First-principles data

Crystal & Symmetry & Functional & Remark & Result \\
\hline
HfZrBr$_{8}$ & P2, No. 3 & r2SCAN+rVV10 & - & cell volume 319.3 Å³; number of atoms in the cell 10; volume per atom 31.93 Å³ \\
MgHg$_{2}$Hf$_{3}$Ti$_{3}$Ag$_{3}$ & Cmm2, No. 35 & DFT (PBEsol) & - & cell volume (24 atoms) 446.9 Å³; volume per atom 18.62 Å³ \\
GaIn$_{4}$P$_{2}$Sb$_{3}$ & Cm, No. 8 & PET-MAD-S 1.6 (machine-learned potential) & - & cell volume (20 atoms) 597.8 Å³; volume per atom 29.89 Å³ \\
InGa$_{2}$Al$_{2}$N$_{5}$ & Cm, No. 8 & PET-OMat-S (machine-learned potential) & - & cell volume 240.8 Å³; number of atoms in the cell 20 \\
Se$_{15}$Br$_{2}$Cl$_{2}$ & C2, No. 5 & r2SCAN+rVV10 & - & cell volume 1109 Å³; number of atoms in the cell 38 \\
Dy2MgGeO6 & P21/c & HSE06 hybrid DFT & - & cell volume (Z = 2) 217.6 Å³ \\
TiIrCoGe & I$\bar{4}$m2, No. 119 & DFT (PBEsol) & - & cell volume (Z = 2) 105.0 Å³ \\
AcMo$_{6}$S$_{8}$ & R$\bar{3}$, No. 148 & r2SCAN meta-GGA & - & cell volume (hexagonal axes) 868.5 Å³; number of formula units Z 3 \\
TaSeS & P2/m, No. 10 & r2SCAN+rVV10 & - & cell volume 252.6 Å³; number of atoms in the cell 12 \\
FeCo2Ni2 & P4/mmm & r2SCAN meta-GGA & - & cell volume (20 atoms) 217.4 Å³; volume per atom 10.87 Å³ \\
Er$_{3}$InN & Pm$\bar{3}$m, No. 221 & DFT (PBEsol) & - & cell volume (5 atoms) 107.7 Å³ \\
C$_{4}$H$_{10}$Se & P1, No. 1 & PET-OMat-S+D3(BJ) (machine-learned potential) & - & cell volume (Z = 2) 283.8 Å³ \\
HfO(CO$_{3}$) & P$\bar{6}$2m, No. 189 & r2SCAN+rVV10 & - & cell volume (Z = 3) 247.0 Å³ \\
TaMo2 & I4/mmm & r2SCAN meta-GGA & - & cell volume (Z = 2) 98.20 Å³ \\
Ag$_{8}$Cu & C2/m, No. 12 & DFT (PBEsol) & - & cell volume (18 atoms) 289.4 Å³ \\
strontium hexafluorogermanate & Fm$\bar{3}$m, No. 225 & DFT (PBEsol) & - & cell volume 595.9 Å³; number of formula units Z 4 \\
W3ReS8 & P-6m2 & GFN1-xTB (tight binding) & doubtful: it relaxed to a cell whose proportions differ from the given one's by over 8% & cell volume (12 atoms) 206.4 Å³; volume per atom 17.20 Å³ \\
CuSc$_{2}$Te$_{4}$ & Fd$\bar{3}$m, No. 227 & r2SCAN meta-GGA & - & cell volume (Z = 8) 1613 Å³ \\
Mn$_{4}$Ir$_{2}$H$_{11}$ & P1, No. 1 & r2SCAN meta-GGA & - & cell volume (17 atoms) 143.5 Å³ \\
Ca$_{4}$Bi$_{2}$O & I4/mmm, No. 139 & r2SCAN meta-GGA & - & cell volume 371.7 Å³; number of formula units Z 2; volume per atom 26.55 Å³ \\
arsenic & I$\bar{4}$3d, No. 220 & DFT (PBE) & - & cell volume 235.4 Å³; number of atoms in the cell 12 \\
Cu$_{3}$GeS$_{4}$ & Pmn2$_{1}$, No. 31 & r2SCAN meta-GGA & - & cell volume (Z = 2) 287.7 Å³ \\
B2 VRu & Pm-3m & SCAN & - & cell volume 26.59 Å³; number of formula units Z 1 \\
Li5Cu2Ge2 & P-3m1 & r2SCAN+rVV10 & - & cell volume (9 atoms) 122.1 Å³ \\